Simulation summary

Within DFT-LDA, Rh4IrAl5 (#123) is found to have a density of states within about 0.2 eV of the Fermi level of 0.259 states/eV per atom. A (101)-oriented surface of Cs2UO4 (#55) was studied in r2SCAN+rVV10, where its surface energy equals 0.55 J/m2. Within r2SCAN meta-GGA, RbK3Na2Al2H12 (#224) is found to have a net moment of 0.00 μB/atom. BiSbS3 (#62) was studied in r2SCAN+rVV10, where its rms displacement at 298 K (Bi, a) equals 0.129 Å, its rms displacement at 298 K (Bi, b) equals 0.100 Å, its rms displacement at 298 K (Bi, c) equals 0.123 Å, its rms displacement at 298 K (Sb, a) equals 0.113 Å, its rms displacement at 298 K (Sb, b) equals 0.140 Å and its rms displacement at 298 K (Sb, c) equals 0.131 Å.